Simulation summary

Crystal; Symmetry; Functional; Remark; Result
amorphous Zr86Ba14 oxide; -; r2SCAN+rVV10; a learned potential made the glass; "volumetric mass density 5.377 g/cm3; modulus of elasticity 110.766 GPa; average cation coordination number 6.571; bond length (mean) 2.242 angstrom; formation energy E_f -3.617 eV atom⁻¹"
WCu; P4/nmm; r2SCAN; -; "ρ_calc 14.73 g/cm3; E_hull (compound itself excluded from the hull) 67 meV atom⁻¹; energy of cohesion 5.86 eV atom⁻¹; density of states at the Fermi energy 0.34 per eV per atom"
Si3GeN4O2; P1; r2SCAN; -; "ρ_calc 3.306 g/cm3; average nearest-neighbor distance 1.677 angstrom; lattice constant a 4.918 angstrom; cell parameter along the b axis 5.282 angstrom; lattice parameter c 5.293 angstrom; mean separation ⟨d⟩ between silicon and its 4 closest neighbors 1.701 angstrom"
Ag12Au4Te7Se; P1; r2SCAN; -; "ρ_calc 9.00 g/cm3; E_hull (compound itself excluded from the hull) 22 meV atom⁻¹; energy of cohesion 2.85 eV atom⁻¹"
Ba3Cu4As4; C2/m; r2SCAN; -; "ρ_calc 6.04 g/cm3; E_hull (compound itself excluded from the hull) 60 meV atom⁻¹; energy of cohesion 3.73 eV atom⁻¹; density of states at the Fermi energy 0.20 per eV per atom"
Sr2MnF6; P42/mnm; r2SCAN+U; -; ρ_calc 3.71 g/cm3
Ca5V3O13; P63/m; r2SCAN+U; -; "ρ_calc 3.21 g/cm3; E_hull (compound itself excluded from the hull) 9 meV atom⁻¹"
glassy Hf0.71La0.23Al0.06O1.006N0.566; -; r2SCAN+rVV10; a learned potential made the glass; density d 8.55 g/cm3
ZrCuAl; P63/mmc; r2SCAN; -; "ρ_calc 5.984 g/cm3; average nearest-neighbor distance 2.613 angstrom; lattice constant a 4.246 angstrom; lattice parameter c 6.461 angstrom; ⟨dNN⟩ (Zr site, 14-fold coordination) 2.978 angstrom"
AlGa2P3Ge3S3; P31m; r2SCAN+D3(BJ); -; "ρ_calc 3.627 g/cm3; average nearest-neighbor distance 2.318 angstrom; lattice constant a 6.254 angstrom; lattice parameter c 7.752 angstrom; mean separation ⟨d⟩ between aluminum and its 4 closest neighbors 2.330 angstrom; mean separation ⟨d⟩ between gallium and its 4 closest neighbors 2.361 angstrom"
glassy Si0.86Al0.14O1.219N0.474; -; a learned potential; -; "volumetric mass density 2.574 g/cm3; atomic number density ρ0 77.188 atoms/nm³; average cation coordination number 4.010"
In2HfO5; Cmcm; r2SCAN; -; "ρ_calc 7.09 g/cm3; E_hull (compound itself excluded from the hull) 75 meV atom⁻¹; energy of cohesion 5.68 eV atom⁻¹"
Co2In2Si3; P-3m1; r2SCAN; -; "ρ_calc 6.34 g/cm3; energy of cohesion 4.30 eV atom⁻¹; density of states at the Fermi energy 0.32 per eV per atom"
Ra3Sr3Te2O4; P-1; r2SCAN; -; "ρ_calc 5.637 g/cm3; average nearest-neighbor distance 2.587 angstrom; lattice constant a 6.531 angstrom; cell parameter along the b axis 7.165 angstrom; lattice parameter c 8.351 angstrom; ⟨dNN⟩ (Te site, 6-fold coordination) 3.621 angstrom"
InNbO4; I41md; r2SCAN; -; "ρ_calc 6.088 g/cm3; average nearest-neighbor distance 1.988 angstrom; lattice constant a 6.796 angstrom; lattice parameter c 6.419 angstrom; ⟨dNN⟩ (In site, 6-fold coordination) 2.157 angstrom"
Rb2Al2As2O; C2/m; HSE06; -; "ρ_calc 3.796 g/cm3; average nearest-neighbor distance 2.396 angstrom; lattice constant a 11.72 angstrom; cell parameter along the b axis 4.045 angstrom; lattice parameter c 8.298 angstrom; lattice parameter β (conventional cell) 119.6 °"